Sc2PbZrO6 in R3
functional: SevenNet-l3i5+D3(BJ) (machine-learned potential)
bulk modulus B: 137 GPa

AlSiAs3 in Pnma
functional: r²SCAN
bulk modulus B: 74 GPa

LaCu2InO4 in P-3m1
functional: MACE-MPA-0 (machine-learned potential)
bulk modulus B: 106 GPa

PtRuSc₂ in P4/mmm
functional: r²SCAN
bulk modulus B: 157 GPa

Cs2Hg3Se4 in Ibam
functional: r²SCAN+rVV10
bulk modulus B: 25 GPa

Sc₆P₃SeS₂ in C2/m
functional: r²SCAN
bulk modulus B: 99 GPa

ZrRhSb in F-43m
functional: r²SCAN
bulk modulus B: 149 GPa

ZrNb3C4 in I4/mmm
functional: SevenNet-l3i5 (machine-learned potential)
bulk modulus B: 271 GPa